Computed values

| crystal | space group | functional | result |
|---|---|---|---|
| Ba<sub>2</sub>Bi<sub>2</sub>Ca<sub>2</sub>S | Fmmm | DFT-PBEsol | volume of the conventional unit cell 989.2 Å³; number of formula units Z 4; volume per atom 35.33 Å³ |
| RbPbRhF6 | F-43m | OFR2 | volume of the conventional unit cell (36 atoms) 517.5 Å³ |
| CoNi<sub>3</sub>Pd<sub>3</sub> | R3m | DFT-r2SCAN | volume of the conventional unit cell (hexagonal axes, 21 atoms) 267.0 Å³ |
| In<sub>4</sub>LaPt | Cmcm | DFT-r2SCAN | volume of the conventional unit cell (24 atoms) 579.1 Å³; volume per atom 24.13 Å³ |